Simulation summary

Formula & Space group & Functional & Result \\
\hline
NaAuO2 & Cmcm & GGA-PBEsol & cell volume V 238.2 Å³; number of formula units Z 4 \\
LiSbTe$_{2}$ & Fd$\bar{3}$m & r2SCAN meta-GGA & cell volume V (Z = 16) 1832 Å³ \\
In & Im$\bar{3}$m & WC & cell volume V 52.64 Å³; number of atoms in the cell 2; volume per atom 26.32 Å³ \\
TiHgCu$_{2}$SeTe$_{3}$ & Cm & SevenNet-0 (machine-learned potential) & cell volume V 455.8 Å³; number of formula units Z 2 \\
GeSi3 & R3m & GGA-PBE & cell volume V (hexagonal axes, 12 atoms) 253.8 Å³; volume per atom 21.15 Å³ \\
Ba2TaO3N & Pnma & r2SCAN meta-GGA & cell volume V (Z = 4) 542.4 Å³ \\
Al$_{3}$Ni$_{2}$ & I4/mmm & PET-OMat-S (machine-learned potential) & cell volume V (Z = 2) 127.7 Å³; volume per atom 12.77 Å³ \\
Fe$_{4}$DyBaO$_{7}$ & P2$_{1}$ & r2SCAN+U & cell volume V 361.4 Å³; number of atoms in the cell 26 \\